First-principles data

PET-MAD-S 1.6 (machine-learned potential) run on MoWPt4 [C2/m, no. 12] finished: incompressibility = 259 GPa
SevenNet-l3i5+D3(BJ) (machine-learned potential) run on Zn3SiO2F6 [P-3m1] finished: incompressibility = 46 GPa